Simulation summary

LiNbIrAl (P-42m)
functional: PET-OMat-S (machine-learned potential)
volume of the unit cell (16 atoms): 239.3 Å³
volume per atom: 14.96 Å³

orthorhombic Ni3 Pd3 Si2 (Pmmm)
functional: SevenNet-l3i5 (machine-learned potential)
volume of the unit cell: 102.2 Å³
number of atoms in the cell: 8
volume per atom: 12.77 Å³

rhombohedral ordered Mg0.5Zn0.5Se (R3m)
functional: PBEsol
volume of the unit cell (hexagonal axes): 290.4 Å³
number of atoms in the cell: 12

2H-CuInO2 (P63/mmc)
functional: PBE+D3(BJ)
volume of the unit cell (8 atoms): 112.3 Å³

Hf2Ir2Sn (P3m1)
functional: PBE
volume of the unit cell: 99.85 Å³
number of formula units Z: 1

zinc-blende SiGe
functional: PBE
volume of the unit cell: 176.9 Å³
number of formula units Z: 4
volume per atom: 22.11 Å³

rhombohedral Hf1 Ni2 Si2 Ti1 (R3m)
functional: PBEsol
volume of the unit cell (hexagonal axes, 18 atoms): 266.6 Å³

tetragonal Al1 Ga2 In1 P4 (P-4m2)
functional: LDA
volume of the unit cell: 169.2 Å³
number of formula units Z: 1

In3Ga2P4As (Imm2)
functional: r2SCAN+rVV10
volume of the unit cell: 474.5 Å³
number of formula units Z: 2

orthorhombic Au1 Co2 Zr2 (Immm)
functional: EAM (force field)
remark: doubtful: it relaxed to a cell whose proportions differ from the given one's by over 8%
volume of the unit cell: 171.1 Å³
number of formula units Z: 2
volume per atom: 17.11 Å³

PPbF7 (P-1)
functional: r2SCAN+rVV10
volume of the unit cell: 217.4 Å³
number of formula units Z: 2

cubic Cl1 F1 Pb1 (F-43m)
functional: LDA
volume of the unit cell (Z = 4): 261.6 Å³

Sc2SeS (R3m)
functional: HISS
volume of the unit cell (hexagonal axes, 12 atoms): 224.7 Å³

triclinic Cu1 Mg1 O7 P2 (P-1)
functional: r2SCAN+U
volume of the unit cell (22 atoms): 247.5 Å³

BaMoS3 (Pm-3m)
functional: r2SCAN
volume of the unit cell: 110.2 Å³
number of formula units Z: 1

Ca3La5N7 (R3m)
functional: r2SCAN
volume of the unit cell (hexagonal axes, 45 atoms): 851.0 Å³
volume per atom: 18.91 Å³

triclinic C2 Ca1 Cu1 O6 (P-1)
functional: r2SCAN+U
volume of the unit cell: 107.9 Å³
number of atoms in the cell: 10

tetragonal As2 Ni7 Sb2 Ti1 (I4/mmm)
functional: r2SCAN
volume of the unit cell: 366.5 Å³
number of formula units Z: 2
volume per atom: 15.27 Å³

Cd5Hg3S8 (P3m1)
functional: PBEsol
volume of the unit cell: 399.2 Å³
number of formula units Z: 1

Rh2Ni (P-3m1)
functional: PBEsol
volume of the unit cell (Z = 2): 75.80 Å³

tetragonal Ba3 Br2 Cl1 Sb1 (P4/mmm)
functional: PBEsol
volume of the unit cell: 292.9 Å³
number of atoms in the cell: 7
volume per atom: 41.84 Å³

rhombohedral In3 O9 Re1 Si2 Sn3 (R3m)
functional: r2SCANh
volume of the unit cell (hexagonal axes): 746.8 Å³
number of atoms in the cell: 54

BaMg3Te4 (P4/mmm)
functional: r2SCAN+D4
volume of the unit cell (Z = 1): 250.6 Å³
volume per atom: 31.32 Å³

orthorhombic Ni3 Sn1 (Pmmn)
functional: PBEsol
volume of the unit cell: 99.37 Å³
number of atoms in the cell: 8
volume per atom: 12.42 Å³